First-principles data

Compound	Method	Remark	Cahill–Pohl κ_min at 300 K [W m⁻¹ K⁻¹]	High-temperature amorphous limit of thermal conductivity (Cahill–Pohl) [W m⁻¹ K⁻¹]	P-wave velocity VP [km/s]	Shear sound velocity [km/s]
melt-quenched amorphous lead tantalum oxide (Pb₀.₅Ta₀.₅O₁.₇₅)	r²SCAN+rVV10	a learned potential made the glass	0.47	0.48	2.75	1.45